DFT results

PBE predicts that BaAl2HfO6 in R32 has a volume of the conventional unit cell (hexagonal axes, Z = 3) of 335.7 Å³. HSE12s gives NiAlGa in Amm2 a volume of the conventional unit cell (Z = 4) of 178.3 Å³. r²SCAN+rVV10 predicts that Cl1 K3 Te1 in P2$_{1}$/m has a volume of the conventional unit cell of 388.7 Å³ and a number of formula units Z of 2. r2SCAN predicts that Sn3Si in P63mc has a volume of the conventional unit cell of 248.1 Å³, a number of formula units Z of 2 and a volume per atom of 31.01 Å³. PBEsol predicts that C1 F1 Sc2 in I4$_{1}$/amd has a volume of the conventional unit cell of 199.0 Å³ and a number of formula units Z of 4. HSE06 gives pyrochlore lutetium stannate a volume of the conventional unit cell (88 atoms) of 1093 Å³. LDA predicts that NiAl4Ga in P4/mmm has a volume of the conventional unit cell of 96.52 Å³ and a number of atoms in the cell of 6. r²SCAN+rVV10 predicts that the strontium indium selenide SrIn$_{2}$Se$_{4}$ in I422 has a volume of the conventional unit cell (Z = 2) of 404.3 Å³. r²SCAN+rVV10 predicts that the aluminum hafnium selenide Al$_{2}$HfSe$_{5}$ in P2$_{1}$/m has a volume of the conventional unit cell of 1923 Å³, a number of atoms in the cell of 80 and a volume per atom of 24.04 Å³. SevenNet-0 (machine-learned potential) predicts that WMoC2 in P-6m2 has a volume of the conventional unit cell (4 atoms) of 42.03 Å³. r²SCAN+rVV10 predicts that the tantalum molybdenum telluride TaMo$_{2}$Te$_{6}$ in C2/m has a volume of the conventional unit cell (Z = 2) of 476.3 Å³ and a volume per atom of 26.46 Å³. r2SCAN predicts that RbLi3S2 in C2/m has a volume of the conventional unit cell of 494.4 Å³ and a number of formula units Z of 4. PBEsol predicts that the sodium zirconium telluride NaZr$_{2}$Te$_{3}$ in R3m has a volume of the conventional unit cell (hexagonal axes, 18 atoms) of 459.2 Å³. r2SCAN gives the cesium hafnium sulfide CsHf$_{2}$S$_{4}$ in P2$_{1}$/m a volume of the conventional unit cell of 390.0 Å³, a number of formula units Z of 2 and a volume per atom of 27.86 Å³. r²SCAN+rVV10 predicts that the lanthanum nickel oxide La$_{2}$Ni$_{2}$O$_{5}$ in P4$_{2}$/m has a volume of the conventional unit cell (Z = 2) of 233.5 Å³. PBEsol predicts that the iron gallium nitride Fe$_{3}$GaN in Pm$\bar{3}$m has a volume of the conventional unit cell of 49.93 Å³, a number of atoms in the cell of 5 and a volume per atom of 9.985 Å³. r2SCAN gives the nickel indium tin antimonide Ni$_{3}$InSn$_{4}$Sb in P$\bar{3}$m1 a volume of the conventional unit cell of 362.0 Å³ and a number of atoms in the cell of 18. MACE-MPA-0 (machine-learned potential) predicts that WCo3 in P4/mmm has a volume of the conventional unit cell (8 atoms) of 96.67 Å³. r2SCAN gives MgZnO2 in R-3m a volume of the conventional unit cell (hexagonal axes) of 114.0 Å³ and a number of formula units Z of 3. r2SCAN predicts that intermetallic Ni$_{5}$Pt$_{3}$ in P3m1 has a volume of the conventional unit cell (24 atoms) of 304.1 Å³. PET-OMat-S (machine-learned potential) gives intermetallic PdAg$_{5}$ in Cmmm a volume of the conventional unit cell of 207.8 Å³ and a number of atoms in the cell of 12. r²SCAN+U gives the potassium nickel tin oxide K$_{18}$Ni$_{10}$Sn$_{11}$O$_{40}$ in P1 a volume of the conventional unit cell of 1063 Å³ and a number of atoms in the cell of 79. r2SCAN predicts that ordered In$_{0.25}$Ga$_{0.5}$Al$_{0.25}$As$_{0.25}$Sb$_{0.75}$ in Cm has a volume of the conventional unit cell of 461.1 Å³ and a number of atoms in the cell of 16. LDA predicts that Cs2HgF4 in I4/mmm has a volume of the conventional unit cell of 288.8 Å³ and a number of atoms in the cell of 14.